* Cr3BO6 (Pnma): r2SCAN+U Cr-projected ⟨ωph⟩ 323 cm⁻¹, B-projected ⟨ωph⟩ 800 cm⁻¹, O-projected ⟨ωph⟩ 534 cm⁻¹
* In2Ga3AsSb4(100) slab (Imm2), 6.6 Å slab: HSE06 (remark: doubtful: it includes the strain energy of another functional's geometry) E_surf 0.50 J/m²
* Li2InVF6 (P1): r2SCAN+U EFG tensor eigenvalue Vzz for In 3.13 ×10²¹ V/m², EFG asymmetry (In) 0.48, modulus of the indium nuclear quadrupole coupling e²Qq/h 58.5 MHz, highest NQR transition frequency for In 9.56 MHz, EFG tensor eigenvalue Vzz for V -9.52 ×10²¹ V/m², EFG asymmetry (V) 0.04
* FeAl6 (Cmcm), dilute Si impurity: r²SCAN (remark: it replaces Al; with a chemical potential of 0.0 eV for the replaced atom) dissolution energy from the elemental solute 0.46 eV
* C12H14O5S (P-1): r2SCAN+rVV10 EFG tensor eigenvalue Vzz for S 7.41 ×10²¹ V/m², EFG asymmetry (S) 0.21, modulus of the sulfur nuclear quadrupole coupling e²Qq/h 12.4 MHz, highest NQR transition frequency for S 6.27 MHz
* TiTa4N5 (R-3m): r²SCAN volumetric mass density 13.36 g/cm^3, signed distance to the hull of all other phases (positive above) 55 meV/atom, cohesive energy (E_coh) 7.47 eV atom⁻¹, DOS at the Fermi level 0.19 per eV per atom
* BaMn2Bi2 (I4/mmm), at 0.5 GPa: HSE06 volume per atom 30.3 A^3/atom
* AlGeP (P3m1), H interstitial defect (H_i): r2SCAN with HSE06 band edges (+/-) level relative to the valence band maximum 0.56 eV, (+/-) level's depth below the conduction band minimum 0.73 eV
* PbZr2O2 (I4/mmm): r²SCAN volume per atom 16.3 A^3/atom
* MgPdIn4 (Cmcm): r²SCAN modulus of the palladium nuclear quadrupole coupling e²Qq/h 26.1 MHz, highest NQR transition frequency for Pd 7.53 MHz
* Na2BaNpF8 (I-4m2): r²SCAN energy above hull (E_hull) 25 meV/atom, cohesive energy (E_coh) 5.02 eV atom⁻¹, volumetric mass density 5.12 g/cm^3, formation energy with SOC -3.723 eV atom⁻¹
* MoAl5 (P6322): PBEsol+DMFT highest long-lived on-site d-electron moment in the paramagnetic (PM) phase 0.096 μ_B, max. d-shell μ_inst 1.727 μ_B, ratio of the quasiparticle effective mass to the band mass 1.057
* Ga2GeBr8 (C2/m): r2SCAN+rVV10 energy above hull (E_hull) 12 meV/atom, cohesive energy (E_coh) 2.82 eV atom⁻¹, volumetric mass density 4.05 g/cm^3
* Rb2LiCaF6 (P4/mmm): HSE06 calculated single-spin-channel band gap 9.33 eV
* BaSeS2 (P-421m): r2SCAN+rVV10 and r2SCAN (remark: signs depend on the cell's orientation) piezoelectric constant e14 -0.13 C/m², piezoelectric constant e36 -0.30 C/m²
* Ba2Pt3Ga (Pmm2): LDA electronic DOS in a window of about ±0.4 eV centered on the Fermi energy 0.514 states/eV per atom
* CaRuGa4 (Pmma): r²SCAN formation energy from the elements -0.44 eV atom⁻¹
* infinite-layer SrCuO2 (P4/mmm): SCAN volume per atom 13.2 A^3/atom
* chalcopyrite copper aluminum selenide: r2SCAN + SOC a-axis electrical conductivity per relaxation time σ/τ of the undoped material at 900 K 0.00065 ×10¹⁸ per Ω m s, undoped electrical conductivity over relaxation time along the c axis at 900 K 0.00070 ×10¹⁸ per Ω m s
* Sc3S4 (C2/m), dilute Si solute: r²SCAN (remark: it replaces S; with a chemical potential of -2.29 eV for the replaced atom) dissolution energy from the elemental solute 1.32 eV
* RuRhPt2 (R3m): r²SCAN interband contribution to ε2 at 0.5 eV 164, interband contribution to ε2 at 0.75 eV 116, interband contribution to ε2 at 1 eV 97, interband contribution to ε2 at 1.25 eV 74, interband contribution to ε2 at 1.5 eV 42, interband contribution to ε2 at 2 eV 28
* CaPtGeSi2 (I4mm), (100) surface, 12.8 Å film: LDA work function φ 4.32 eV
* AgAu5Al4 (Immm): r²SCAN ħω_p (intraband, unscreened) 5.79 eV, smallest eigenvalue of the unscreened plasma frequency tensor 5.67 eV, −Re(ε)/Im(ε) at a wavelength of 633 nm 0.49, solar absorptance at zero transmittance 28 %, VLT (10 nm film) 20 %, bandwidth of hyperbolic dispersion 0.00 eV
* Ca2FeN2 (C2/m), inner-shell 2p3/2 electrons of Ca atoms: HSE06 binding energy relative to the valence band maximum 343.93 eV
* Sr2ZnZrS5 (Cmc21), CB electrons: r2SCAN + SOC thermopower at 900 K for a doping level of 1e+18 cm⁻³ -622 μV/K, thermopower at 900 K for a doping level of 1e+19 cm⁻³ -430 μV/K, thermopower at 900 K for a doping level of 1e+20 cm⁻³ -234 μV/K, thermopower at 900 K for a doping level of 1e+21 cm⁻³ -60 μV/K
* glassy O-La-Si (18.2 at.% La and 18.2 at.% Si, balance O), Al interstitial defect (Al_i), site-averaged: HSE06 (remark: this method missed its lab check; a learned potential made the glass; only 2 of 6 sites gave a value) vertical transition level (+2 → +1) relative to the valence band maximum 5.12 eV, vertical transition level (+2 → +1), depth below the conduction band minimum 0.91 eV
* Si5Se6 (R-3m): r2SCAN+D4 volume per atom 20.7 A^3/atom
* Sr4MgZn3Ge4 (C2/c): PET-OMat-S (machine-learned potential) aggregate shear-wave velocity VS 2.451 km/s, elastic-constant Debye temperature TD 272.8 K
* SrCaSnPbTe4 (P2/m), uniaxially strained by +2% along [010]: r²SCAN electron effective mass m* 0.22 m0
* Sr4Sb6O19 (I23): r²SCAN highest LO frequency of the IR-active modes 777 cm⁻¹
* AgAlTeS (Cc): r2SCAN+rVV10 energy above hull (E_hull) 61 meV/atom, cohesive energy (E_coh) 3.74 eV atom⁻¹, volumetric mass density 4.85 g/cm^3, formation energy with SOC -0.612 eV atom⁻¹
* Fe3Co3Si2 (R3m): r²SCAN S11 + S12 at 0 K 2.01 1/TPa, elastic compliance constant s13 at T = 0 K -0.58 1/TPa, elastic compliance constant s33 at T = 0 K 2.60 1/TPa